Calculated properties

[r2SCAN+SOC] MgCu2SiSe3Te (Cm): cell volume V = 372.9 Å³, number of formula units Z = 2
[r2SCAN+rVV10] Cl4 K1 Sb1 (Cmc21, No. 36): unit-cell volume (24 atoms) = 727.0 Å³
[TPSS] In1 Ir2 Mg1 (P4/mmm, No. 123): cell volume (4 atoms) = 63.65 Å³
[GFN1-xTB (tight binding)] GaAlP2 (P3m1): volume of the conventional unit cell = 87.72 Å³, number of formula units Z = 1
[MACE-MPA-0 (machine-learned potential)] Fe1 Pd1 (P-6m2, No. 187): unit-cell volume (2 atoms) = 28.21 Å³
[optB88-vdW] TiN (R3m): unit cell volume (hexagonal axes, 12 atoms) = 116.3 Å³
[r²SCAN] Cr2 Se3 (P-31c, No. 163): unit cell volume (Z = 4) = 409.4 Å³
[PET-OMat-S (machine-learned potential)] In2Al6As7Bi (P3m1): unit cell volume = 414.2 Å³, number of formula units Z = 1, volume per atom = 25.89 Å³
[r2SCAN+rVV10] Ag2GeTe3 (Cmc21): unit cell volume = 738.2 Å³, number of atoms in the cell = 24, volume per atom = 30.76 Å³
[HISS+SOC] Al2 In6 O8 Pt1 (Fm-3m, No. 225): volume of the conventional unit cell (Z = 4) = 964.0 Å³, volume per atom = 14.18 Å³
[r2SCAN+rVV10] Ag2 Ga1 Te3 (Cc, No. 9): volume of the unit cell (24 atoms) = 724.3 Å³, volume per atom = 30.18 Å³
[PET-OMAD-S (machine-learned potential)] Ge5 S1 Se2 Te2 (R3m, No. 160): volume of the conventional unit cell (hexagonal axes, 30 atoms) = 692.1 Å³
[rev-vdW-DF2] ZrSe2 (P63/mmc): unit cell volume (Z = 2) = 152.3 Å³, volume per atom = 25.39 Å³
[r²SCAN] Ti2CdC MAX phase: conventional cell volume = 119.4 Å³, number of formula units Z = 2, volume per atom = 14.92 Å³
[r²SCAN] Al1 Ga4 P4 Sb1 (Cm, No. 8): unit cell volume (20 atoms) = 437.1 Å³
[optPBE-vdW] Ba1 O6 S1 Se1 (R3, No. 146): volume of the conventional unit cell (hexagonal axes) = 588.6 Å³, number of formula units Z = 3, volume per atom = 21.80 Å³